compound & space group & system & theory & result \\
\hline
SnPt$_2$ & Pnma & - & DFT-r2SCAN & permittivity at 633 nm (ε1) -1.9; permittivity at 633 nm (ε2) 18 \\
Al$_4$PtCoRh$_2$ & R$\bar{3}$m & under biaxial strain of +1% in the (0001) plane & DFT-PBEsol & density of states within about 0.2 eV of the Fermi level 0.496 states/eV per atom; spin polarisation near the Fermi level 19.79 %; largest spin moment on one atom 0.636 μB; energy relative to the unstrained cell 3.030 meV/atom; mean in-plane stress, positive in tension 3.843 GPa \\